Computed values

WRu2Ni (No. 123), -2% uniaxial strain along [001] by DFT (r2SCAN) => lowest zone-centre optic mode frequency (negative when imaginary) 118.5 1/cm
CaMoO3 (No. 15) by r2SCAN+U => mean atoms-in-molecules (AIM) charge on Ca 1.61 e, mean atoms-in-molecules (AIM) charge on Mo 2.32 e, mean atoms-in-molecules (AIM) charge on O -1.31 e
(101) MnAl2Te4 surface (No. 121), outermost layer Te, subsurface Al by r2SCAN+rVV10 => perpendicular relaxation of the outermost tellurium atoms away from the slab's central plane 0.11 Å
Ca2MgCu3Sn4 (No. 115) by DFT (r2SCAN) => CIELAB lightness L* 74, CIE a* 2, b* (CIELAB color) -1, C*_ab 2
ScTiPt2 (No. 51) by DFT (r2SCAN) => E_f -1.11 eV atom⁻¹
TiTeSe (No. 156) by r2SCAN+rVV10 => electric field gradient (EFG) V_zz at selenium nuclei 0.11 ×10²¹ V/m², Se quadrupolar asymmetry parameter η_Q 0.00
LiSrAs (No. 62) by DFT (r2SCAN) => ΔE_hull 0.0 meV atom⁻¹, cohesive energy E_c 3.29 eV atom⁻¹, D_calc 4.04 g/cm^3
Zn3GeF8 (No. 8) by hybrid DFT (HSE06) => electronic part of the relative permittivity (ε_el) 2.20, optical index n 1.48, birefringence Δn 0.042, sub-bandgap reflectance 0.038, electronic polarizability α_e 12.5 Å³ per formula unit
monoclinic Na3ScF6 by DFT (r2SCAN) => elastic constant C46 -0.1 GPa
rutile SnO2, (In_{Sn} + Al_{Sn}) complex by hybrid DFT (HSE06) => binding energy (Al_{Sn}[0] + In_{Sn}[0] ⇌ (Al_{Sn}–In_{Sn})[0], positive means attraction) 0.61 eV, binding energy (Al_{Sn}[0] + In_{Sn}[-] ⇌ (Al_{Sn}–In_{Sn})[-], positive means attraction) 0.34 eV, binding energy (Al_{Sn}[-] + In_{Sn}[-] ⇌ (Al_{Sn}–In_{Sn})[2-], positive means attraction) -0.33 eV
YBi2FeO6 (No. 146) by r2SCAN+U => modulus of the Fe atomic spin moment with SO coupling 3.98 μ_B
CsLiSnSe2 (No. 12) by r2SCAN+rVV10 => ΔE_hull 73 meV atom⁻¹, cohesive energy E_c 3.31 eV atom⁻¹, D_calc 4.18 g/cm^3, formation energy E_f calculated with spin–orbit coupling (SOC) -1.049 eV atom⁻¹
Pb2InUS6 (R3) by r2SCAN+rVV10 shifted to the HSE06 gap => calculated excess of the optical onset over the energy gap 0.35 eV, photon energy at which the direct absorption coefficient reaches 10 μm⁻¹ 2.69 eV, absorption coefficient at 589 nm from direct transitions 0.11 per μm, ideal solar cell efficiency for a 0.5 μm thick absorber with direct absorption only 14.3 %
pseudowollastonite-type SrSiO3, H_{i} center, in the growth that favours it most by r2SCAN with HSE06 band edges => defect formation energy at mid-gap 1.14 eV
GeWO4 (No. 52) by B3LYP => E_f -1.95 eV atom⁻¹
melt-quenched amorphous Si$_{13.8}$B$_{12.3}$Al$_{11.2}$O$_{62.8}$ by r2SCAN with HSE06's shift (remark: a learned potential made the glass) => calculated optical band gap (Tauc) 6.922 eV, n(633 nm) 1.507
BeSiAsP (I212121), Si on Be's site, in the growth that favours it most by r2SCAN with HSE06 band edges (remark: further charges may be stable) => defect formation energy at mid-gap 0.94 eV
C2H4N3O4PZn (No. 29) by hybrid DFT (HSE06) => calculated band-gap energy 6.83 eV
CaLaPd2Ga2 (No. 164) by DFT (r2SCAN) => bulk modulus 65 GPa
CsHoZnTe3 (Cmcm), Ba on Cs's site by r2SCAN+rVV10 with HSE06 band edges (remark: 4f levels left out) => (-/+) defect level above the top of the valence band 1.86 eV, (-/+) defect level below the bottom of the conduction band 0.22 eV
PbGeO3/LaAlO3 on PbGeO3(001) by a dielectric-dependent hybrid + spin-orbit coupling (remark: this method failed a lab check: barrier for electrons) => band offset CBM(LaAlO3) − CBM(PbGeO3) 3.899 eV
InUCl5 (No. 15) by r2SCAN+U shifted to the HSE06 gap => n_∞ 1.80, electronic part of the relative permittivity (ε_el) 3.26, refractive index n (λ = 589 nm) 1.86, long-wavelength refractive-index anisotropy 0.092, birefringence Δn at 589 nm 0.113, V-number 17
Sr4In2Zn6Sn3Ge5 (No. 42), -1.5% biaxial strain in the (001) plane by HISS (remark: doubtful) => electronic DOS in a window of about ±0.4 eV centered on the Fermi energy 0.123 states/eV per atom
ScAg6Zn8 (No. 148) by DFT (r2SCAN) => density of states at the Fermi energy 0.29 per eV per atom